Compound & Symmetry & System & Theory & Remark & Result \\
\hline
hexagonal WC & P-6m2 & - & the bands' velocities (r²SCAN, with PBEsol's spin-orbit correction) & - & plasma energy in r2SCAN, with any correction for spin-orbit coupling 2.87 eV \\
BiIn2Se4 & P4/nnc & Br on Se's site, in the growth that favours it most & r²SCAN+rVV10 with HSE06 band edges & further charges may be stable & formation energy with Fermi level at valence band top (charge +1) -0.59 eV; formation energy with Fermi level at valence band top (charge -1) 2.92 eV \\
Pt$_{3}$Pd$_{3}$Mn & No. 148 & - & DFT (r2SCAN) & - & field gradient Vzz (Mn) 0.37 ×10²¹ V/m²; field gradient's asymmetry (Mn) 0.32; quadrupole coupling size (Mn) 2.92 MHz; highest NQR line (Mn) 0.858 MHz; field gradient Vzz (Pd) 1.43 ×10²¹ V/m²; field gradient's asymmetry (Pd) 0.46 \\
ZnHf$_{4}$C$_{2}$N & No. 166 & - & DFT (r2SCAN) & - & states at Fermi level with spin-orbit coupling 0.23 per eV per atom; cohesive energy with spin-orbit coupling 6.81 eV/atom \\
PbTe$_{2}$ & No. 140 & - & N12 & - & density of states within about 0.2 eV of the Fermi level 0.150 states/eV per atom \\
delafossite PtCoO$_{2}$(01$\bar{1}$2)/rhombohedral NaInSe$_{2}$(10$\bar{1}$4) interface & - & - & r²SCAN+rVV10 & this method failed a lab check: work of separation & work of separation 0.821 J/m² \\
NiMgCa & No. 62 & - & DFT (r2SCAN) & - & unscreened plasma energy of free electrons 4.05 eV; least unscreened plasma energy over polarisations 3.85 eV; lowest plasmon 10.68 eV; plasmonic quality −ε1/ε2 at 633 nm 0.53; sunlight absorbed by an opaque piece 33 %; daylight through a 10 nm film 26 % \\
SnNi$_{14}$Nb & No. 123 & - & r²SCAN+SOC & - & orbital moments (spins along c, Nb) -0.004 μB; orbital moments (spins along b, Nb) -0.003 μB \\
amorphous HfAl2O5 & - & O vacancy, mean over sites, Fermi level at the valence band's top, against O2 molecules & hybrid DFT (HSE06) & this method failed its lab check; a learned potential made the glass & formation energy (charge +2) -2.35 eV; formation energy (charge +1) 2.00 eV; formation energy (charge 0) 6.18 eV; formation energy (charge -1) 11.34 eV; formation energy (charge -2) 16.64 eV \\
AlBaGeH & No. 156 & - & DFT (r2SCAN) & - & formation energy -0.64 eV/atom \\
C15H13BrO5S & P-1 & - & r²SCAN+rVV10 & - & formation energy -0.23 eV/atom \\
V$_{3}$O$_{2}$F$_{5}$ & No. 71 & - & r²SCAN+U & - & gap slope with pressure -2.4 meV/GPa; calculated gap slope with log volume 0.13 eV; calculated least direct gap slope with log volume -0.57 eV; log moment slope with log volume 0.12; hydrostatic bulk modulus 52.6 GPa \\